Task: estimate the DFT-r2SCAN result for Sc3BO6 [Cmc21] (remark: signs depend on the cell's orientation).
Answer: purely electronic Pockels coefficient r23 -0.35 pm/V, purely electronic Pockels coefficient r13 -0.36 pm/V, purely electronic Pockels coefficient r42 -0.34 pm/V, purely electronic Pockels coefficient r51 -0.36 pm/V and purely electronic Pockels coefficient r33 0.59 pm/V

Q: What does DFT-r2SCAN give for the actinium chromium plutonium oxide AcCrPuO6 [P-31c]?
A: The minimum chromium–oxygen bond distance d_min is 1.97 Å, the minimum plutonium–oxygen bond distance d_min is 2.08 Å and the minimum actinium–oxygen bond distance d_min is 2.53 Å.

Task: estimate the r2SCAN+rVV10 result for the cesium thallium bromide CsTl4Br5 [Immm].
Answer: effective hole mass parallel to b 0.54 mₑ, a-axis hole mass mh,a 0.68 mₑ and hole effective mass along c 4.8 mₑ

Q: What does r2SCAN+U give for the lutetium vanadium oxide Lu2VO5 [I-4]?
A: The mean atomic volume is 12.1 Å^3/atom.